| Formula | Space group | Theory | Result |
|---|---|---|---|
| InMgF3 | C2/m | r²SCAN+rVV10 | shear modulus G 14.1 GPa; modulus of elasticity 35.6 GPa; Poisson's ratio ν 0.26; mass per unit volume 4.12 g/cm3; bulk modulus 20.3 GPa; A^U 3.1 |
| C11H15BF2 | P-1 | r²SCAN+rVV10 | shear modulus G 5.5 GPa; modulus of elasticity 14.5 GPa; Poisson's ratio ν 0.31; mass per unit volume 1.38 g/cm3; bulk modulus 12.3 GPa; A^U 7.6 |
| Cu5SiSb | P4/mmm | r2SCAN | shear modulus G 45.1 GPa; modulus of elasticity 121 GPa; Poisson's ratio ν 0.34; mass per unit volume 7.88 g/cm3; bulk modulus 124 GPa; A^U 0.71 |
| Mn31NiN32 | I4/mmm | r2SCAN | shear modulus G 129 GPa; modulus of elasticity 321 GPa |
| Ag2PtPdBa8 | P2/m | r2SCAN | shear modulus G 7.3 GPa; modulus of elasticity 19.1 GPa; Poisson's ratio ν 0.30; mass per unit volume 4.66 g/cm3; bulk modulus 15.9 GPa |
| PtSr2P2 | C2/m | r2SCAN | shear modulus G 39.4 GPa; modulus of elasticity 99.2 GPa; Poisson's ratio ν 0.26; mass per unit volume 6.03 g/cm3; bulk modulus 68.0 GPa; A^U 0.39 |
| Ba2Zn3Ga5 | P-4m2 | r2SCAN | shear modulus G 29.6 GPa; modulus of elasticity 74.8 GPa; Poisson's ratio ν 0.26; mass per unit volume 6.18 g/cm3; bulk modulus 52.4 GPa; A^U 0.27 |
| CoSrBaN2 | C2/m | r2SCAN | shear modulus G 20 GPa; modulus of elasticity 52 GPa |